Simulation summary

At the HSE06 level, Zr2SnC MAX phase (space group P63/mmc) (remark: doubtful: it includes the strain energy of another functional's geometry) shows a formation enthalpy of -0.93 eV atom⁻¹.

At the r²SCAN+rVV10 level, LaSnBi(130) surface (space group Cmcm) shows a surface energy σ of 0.88 J/m².

According to r²SCAN+SOC, C4H6FN3Zn (space group I-42d) has a SOC-induced valence-band spin splitting of 0.00 meV and a CB spin splitting of 0.00 meV.

At the r²SCAN level, Li2HfTiIr2GeSi (space group R3m) shows a formation enthalpy of -0.84 eV atom⁻¹.

According to r²SCAN, Ni5CuZn6 (space group Cmmm) has a Vzz(Cu) of -0.47 ×10²¹ V/m², an EFG asymmetry parameter η at the Cu site of 0.94, a Cu quadrupolar coupling constant CQ (absolute value) of 2.51 MHz and a highest ν_NQR(Cu) of 1.43 MHz.

According to r²SCAN, ZrPd2Au2 (space group C2/m) has a R at λ = 450 nm of 49 %, a R at λ = 550 nm of 54 %, a R at λ = 633 nm of 51 % and a R at λ = 650 nm of 50 %.

According to r²SCAN, Sc3SnB (space group Pm-3m) has a 2p-projected electron count per B site in the occupied bands of 2.8 and an occupied B 2p band centre relative to EF of -1.50 eV.

According to HSE06, CdMnSi (space group P4/nmm) (remark: not the ground state) has a lowest zone-center optical phonon frequency (negative if imaginary) of 60.75 1/cm.

At the BEEF-vdW level, Sc5Cu4Al(110) surface (space group P4/mmm) (9.1 Å film) (remark: doubtful: it includes the strain energy of another functional's geometry) shows a surface energy σ of 1.36 J/m².

At the r²SCAN+rVV10 and r²SCAN level, W3MoSe2S6 (space group P-6m2) shows a largest squared electromechanical coupling factor for thickness-shear vibration of 0.0 %, a largest thin-film piezoelectric coefficient e31,f of 0.05 C/m² and a maximum piezoelectric energy-harvesting figure of merit (FOM) of 0.02 GPa.

According to r²SCAN, Lu5Ru2O12 (space group C2/m) has an average self-force constant of Lu of 229 N/m, an average self-force constant of Ru of 604 N/m and an average self-force constant of O of 204 N/m.

According to r²SCAN, BaV12S16 (space group Cm) has a Weiss constant θ of -707 K.

At the PBE0 level, the strontium-gallium pair (Sr_{Zr}–Ga_{Zr}) in monoclinic ZrO2 (space group P21/c) (remark: the host may rearrange around Ga_Zr–Sr_Zr(0); the host may rearrange around Ga_Zr–Sr_Zr(-1)) shows a (0/-) level relative to the valence band maximum of 1.00 eV.

At the GGA-PBEsol level, Sc3Ru2Ni (space group P4/mmm) shows a N(E) within ~0.2 eV of EF of 0.391 states/eV per atom, a G_VRH of 62.05 GPa, a Hill Young's modulus EH of 162.5 GPa, an elastic stiffness c11 of 255.3 GPa, an elastic stiffness c12 of 88.99 GPa and an elastic stiffness c13 of 86.58 GPa.

At the r²SCAN+U level, K3CrF6 (space group Fm-3m) shows a Weiss constant θ of -1.1 K.

According to r²SCAN+rVV10, amorphous Al0.74Hf0.26O1.63 (remark: a learned potential made the glass) has an average Born dynamical charge of aluminum of 2.87 e, an average Born dynamical charge of hafnium of 4.59 e and an average Born dynamical charge of oxygen of -2.04 e.